Simulation summary

compound  space group  functional  formation enthalpy [eV atom⁻¹]
tetragonal AlPt5Si  P4/mmm  r2SCAN+SOC  -0.7
monoclinic CrAl2N3  C2/m  DFT (PBEsol)  -1.1
CsRb3S2  P-4m2  vdW-DF  -1.3
orthorhombic InCuSrS3  Cmcm  DFT (PBEsol)  -1.0